r²SCAN+rVV10 run on Cs2Sr3Cl8 (C2/m) finished: unit cell volume (26 atoms) = 1009 Å³
GFN1-xTB (tight binding) run on ZrSi2N4 (Pm) finished: volume of the conventional unit cell = 177.1 Å³, number of formula units Z = 2
HSE06 run on C15 NbCo2 finished: cell volume V (Z = 8) = 294.5 Å³
PBEsol run on LiSr3IrO6 (R-3c) finished: unit cell volume (hexagonal axes) = 877.1 Å³, number of formula units Z = 6
LDA run on Zr2Se (P6_3/mmc) finished: unit cell volume = 123.5 Å³, number of formula units Z = 2
r2SCAN run on GePoO4 (I4_1/amd) finished: cell volume (24 atoms) = 319.4 Å³
GFN1-xTB (tight binding) run on GaAlAsP (I2_12_12_1) finished: conventional cell volume = 355.2 Å³, number of formula units Z = 4, volume per atom = 22.20 Å³
PBE+D3(BJ) run on K2MgH4 (I4/mmm) finished: unit cell volume (Z = 2) = 214.4 Å³, volume per atom = 15.32 Å³